DFT results

compound  space group  functional  result
orthorhombic La3AsSe6  Cmc2_1, #36  r2SCAN+rVV10 shifted to the HSE06 gap  calculated absorption onset relative to the band gap 0.22 eV; photon energy hν at the 10 per micron onset of direct absorption 2.52 eV; α_dir(589 nm) 0.00 per μm; maximum theoretical PV efficiency for a 0.5-micrometer-thick absorber (direct absorption only) 14.9 %
orthorhombic LiSiB6  Cmce, #64  r2SCAN shifted to the HSE06 gap  calculated absorption onset relative to the band gap 0.53 eV; photon energy hν at the 10 per micron onset of direct absorption 3.82 eV; α_dir(589 nm) 0.00 per μm; maximum theoretical PV efficiency for a 0.5-micrometer-thick absorber (direct absorption only) 4.6 %
orthorhombic Ba2MgAsP  Cmc2_1, #36  r2SCAN+rVV10 shifted to the HSE06 gap  calculated absorption onset relative to the band gap 0.25 eV; photon energy hν at the 10 per micron onset of direct absorption 2.39 eV; α_dir(589 nm) 3.9 per μm; maximum theoretical PV efficiency for a 0.5-micrometer-thick absorber (direct absorption only) 20.9 %
rhombohedral Sr6P3N  R-3, #148  r2SCAN+rVV10 shifted to the HSE06 gap  calculated absorption onset relative to the band gap 0.39 eV; photon energy hν at the 10 per micron onset of direct absorption 2.50 eV; α_dir(589 nm) 1.3 per μm; maximum theoretical PV efficiency for a 0.5-micrometer-thick absorber (direct absorption only) 18.5 %
monoclinic SrAuTeO6  C2, #5  r2SCAN shifted to the HSE06 gap  calculated absorption onset relative to the band gap 0.09 eV; photon energy hν at the 10 per micron onset of direct absorption 2.09 eV; maximum theoretical PV efficiency for a 0.5-micrometer-thick absorber (direct absorption only) 11.6 %
tetragonal Rb7Au3O2  I4/mmm, #139  r2SCAN shifted to the HSE06 gap  calculated absorption onset relative to the band gap 0.09 eV; photon energy hν at the 10 per micron onset of direct absorption 3.85 eV; α_dir(589 nm) 6.7 per μm; maximum theoretical PV efficiency for a 0.5-micrometer-thick absorber (direct absorption only) 29.0 %
triclinic InSn2VCl8  P-1, #2  r2SCAN+U+rVV10 shifted to the HSE06 gap  calculated absorption onset relative to the band gap 0.11 eV; photon energy hν at the 10 per micron onset of direct absorption 4.64 eV; α_dir(589 nm) 0.00 per μm; maximum theoretical PV efficiency for a 0.5-micrometer-thick absorber (direct absorption only) 13.2 %
monoclinic PdSe2  P2_1/c, #14  r2SCAN+rVV10 shifted to the HSE06 gap  calculated absorption onset relative to the band gap 0.43 eV; photon energy hν at the 10 per micron onset of direct absorption 1.89 eV; α_dir(589 nm) 20 per μm; maximum theoretical PV efficiency for a 0.5-micrometer-thick absorber (direct absorption only) 20.9 %